First-principles data

Cu1 Ga4 Y5 (P4/mmm, tetragonal) | DFT (r2SCAN) | V<sub>zz</sub> at the Cu nucleus: 0.27 ×10²¹ V/m² | EFG asymmetry (Cu): 0.00 | Cu quadrupolar coupling constant C<sub>Q</sub> (absolute value): 1.42 MHz | highest nuclear quadrupole resonance frequency of copper: 0.710 MHz
C<sub>5</sub>H<sub>5</sub>AuClOP (Fdd2, orthorhombic) | r2SCAN+rVV10 | V<sub>zz</sub> at the P nucleus: -4.41 ×10²¹ V/m² | EFG asymmetry (P): 0.21 | V<sub>zz</sub> at the O nucleus: 14.8 ×10²¹ V/m² | EFG asymmetry (O): 0.67 | O quadrupolar coupling constant C<sub>Q</sub> (absolute value): 9.18 MHz | highest nuclear quadrupole resonance frequency of oxygen: 2.56 MHz
Cu1 Hf1 Si4 Zr1 (Cmcm, orthorhombic) | DFT (r2SCAN) | V<sub>zz</sub> at the Hf nucleus: -2.34 ×10²¹ V/m² | EFG asymmetry (Hf): 0.52 | Hf quadrupolar coupling constant C<sub>Q</sub> (absolute value): 191 MHz | highest nuclear quadrupole resonance frequency of hafnium: 39.7 MHz | V<sub>zz</sub> at the Zr nucleus: 0.73 ×10²¹ V/m² | EFG asymmetry (Zr): 0.05
Co1 Ga1 Ta1 (P-62m, hexagonal) | DFT (r2SCAN) | V<sub>zz</sub> at the Ta nucleus: -19.1 ×10²¹ V/m² | EFG asymmetry (Ta): 0.81 | Ta quadrupolar coupling constant C<sub>Q</sub> (absolute value): 1461 MHz | highest nuclear quadrupole resonance frequency of tantalum: 291 MHz | V<sub>zz</sub> at the Ga nucleus: 5.81 ×10²¹ V/m² | EFG asymmetry (Ga): 0.28